Simulation summary

1. trigonal In2Al4As3Bi3 in P3m1, at the lattice parameters of In2Al4As3Sb3: r2SCAN meta-GGA bulk elastic modulus 63 GPa
2. tetragonal La2PdO5 in I4/m: r2SCAN meta-GGA number of electrons in occupied 2p states per O atom 4.7, mean energy of the filled oxygen 2p states measured from the Fermi level -2.16 eV
3. monoclinic MnSn(PO4)2 in P2_1/m: r2SCAN+U density 4.07 g/cm^3, energy above the convex hull of competing phases 32 meV/atom
4. cubic Ba2ZrVS6 in Fm-3m: r2SCAN meta-GGA Vzz(Zr) 0.07 ×10²¹ V/m², EFG asymmetry (Zr) 0.00
5. trigonal Li2HfBr6 in P-31m: SevenNet-0+D3(BJ) (machine-learned potential) Voigt–Reuss–Hill shear modulus 8.17 GPa, VRH-averaged elastic modulus E 20.87 GPa, elastic modulus C11 39.91 GPa, elastic modulus C12 12.88 GPa, elastic modulus C13 4.80 GPa, elastic modulus C33 23.24 GPa
6. Mg2Mn3AlS8 in C2/m: r2SCAN meta-GGA Fermi-level DOS projected onto Mn 3d orbitals (per eV per Mn atom) 0.32, Fermi-level DOS projected onto Al 3p orbitals (per eV per Al atom) 0.009, Fermi-level DOS projected onto S 3p orbitals (per eV per S atom) 0.21
7. tetragonal RbNaS in P4/nmm, Rb(Na) defect, under the most favorable growth conditions for the defect: r2SCAN+rVV10 with HSE06 band edges ΔHf (EF = E_VBM + Eg/2) 0.84 eV
8. Rb3Ce2CrS6 in C2/m: r2SCAN+rVV10 site-resolved magnetic moment (Ce) 1.00 μB, site-resolved magnetic moment (Cr) 2.89 μB
9. cubic Mo3Co2N in P4_132: r2SCAN meta-GGA ε′(633 nm) 0.68, imaginary part of the dielectric function at 633 nm 38
10. rhombohedral bismuth arsenide in R3m: r2SCAN+rVV10 total magnetic moment per atom 0.00 μ_B/atom
11. cubic Cs2MgVF6 in Fm-3m: r2SCAN+U total magnetic moment per atom 0.30 μ_B/atom
12. monoclinic AgNi(SO4)2 in C2/m: r2SCAN+U volume 12.0 Å³/atom
13. cubic NaCl(100) grown on trigonal AgScSe2(10-12), coincidence cell 2: r2SCAN+rVV10 with HSE06 band edges valence band discontinuity ΔEv (positive if higher in NaCl) -3.42 eV, conduction band discontinuity ΔEc (positive if higher in NaCl) 1.92 eV
14. single-layer PtSe2 contacted by Pb(111): r2SCAN+rVV10 with HSE06 band edges (remark: this method failed a lab check: a barrier's change between two contacts, against spectra) φBn 0.648 eV, φBp 1.09 eV
15. NiSi on Si(110), with segregated Ir: r2SCAN with HSE06 band edges (remark: this method failed its lab check) φBn 0.57 eV, φBp 0.55 eV
16. tetragonal Ir3CuAl4 in P4/mmm, at the lattice parameters of Co3CuAl4: DFT (PBEsol) lowest ω_opt(Γ) (< 0 if imaginary) 93.60 cm⁻¹
17. monoclinic Tl2Np2ZrSe6 in C2/m: r2SCAN+rVV10 effective density of states for holes at T = 300 K 3e+19 cm⁻³, valence-band separation Ev1 − Ev2 within the VBM spin channel 0.02 eV, energy offset to the valence-band maximum of the other spin channel 0.95 eV
18. trigonal LiCaYBr6 in P-31c: r2SCAN+rVV10 NN Li–Br separation 2.73 angstrom, NN Y–Br separation 2.79 angstrom, NN Ca–Br separation 2.90 angstrom
19. trigonal Ag2MnTi2S6 in P-31m: r2SCAN meta-GGA hole effective mass in the ab plane 2.0 mₑ, hole effective mass along the c axis 1.4 mₑ
20. triclinic Sr10N4SeS3 in P1: HSE06 hybrid DFT density 4.022 g/cm^3, mean NN distance 2.646 angstrom, cell length a 7.423 angstrom, lattice constant b 7.451 angstrom, unit-cell parameter c 9.465 angstrom, average distance from the Sr site to its first coordination shell 2.865 angstrom
21. tetragonal Cs2SrZnBi2 in P-4m2: LAK volume 44.9 Å³/atom
22. monoclinic Cs2MgTiTe4(11-1) slab in C2/c: r2SCAN+rVV10 surface formation energy 0.26 J/m²
23. Sr3V2O8 in R-3m, holes: HSE06 with spin–orbit coupling maximum S²σ/τ at 300 K 29 ×10¹⁰ W/(m K² s), maximum S²σ/τ at 600 K 42 ×10¹⁰ W/(m K² s), maximum S²σ/τ at 900 K 43 ×10¹⁰ W/(m K² s)
24. monoclinic SrCoAs2O7 in P2_1/c, at T = 600 K: r2SCAN+U Λ_median of heat-carrying phonons 12 nm, median group velocity of heat-carrying phonons 2.5 km/s, median relaxation time τ of the heat carriers 4.2 ps
25. amorphous Si79Sc21 oxide: HSE06 hybrid DFT (remark: a learned potential made the glass) calculated electronic band gap taking tail states into account 5.675 eV
26. NaCl-type PaP: r2SCAN meta-GGA volume 22.1 Å³/atom
27. rhombohedral Y3ZrCo8 in R3m: r2SCAN meta-GGA Vzz(Zr) 0.22 ×10²¹ V/m², EFG asymmetry (Zr) 0.00, magnitude of CQ(Zr) 0.928 MHz, frequency of the uppermost Zr NQR line 0.278 MHz
28. orthorhombic FeCo2Pt6 in Fmmm: r2SCAN meta-GGA logarithmic derivative of the magnetic moment with respect to volume 0.31, B 233 GPa
29. monoclinic Ba3Cd2P4 in C2/m: r2SCAN+rVV10 rigidity modulus 30 GPa, E 76 GPa
30. monoclinic Rb3AcBi2S6 in C2/m: r2SCAN+rVV10 shifted to the HSE06 gap RI (long-wavelength limit) 2.48, optical permittivity ε_opt 6.14, optical constant n at 589 nm 2.68, Δn(λ → ∞) 0.170, birefringence Δn at 589 nm 0.231, Abbe number (νd) 9.3
31. monoclinic Ba2Sr2Hg3Ga in Pm, superlattice period 2 + 2: rMS-RPBEl (remark: doubtful: it includes the strain energy of another functional's geometry) formation enthalpy -0.48 eV/atom
32. monoclinic InAlSnF6 in Cm, conduction electrons: r2SCAN with spin–orbit coupling peak relaxation-time-normalized power factor at 300 K with S at least 100 μV K⁻¹ in absolute value 6.0 ×10¹⁰ W/(m K² s)